{"compound": "PbSnS2", "space_group": "P3m1", "method": "rev-vdW-DF2", "cell volume V (4 atoms) [Å³]": 126.6}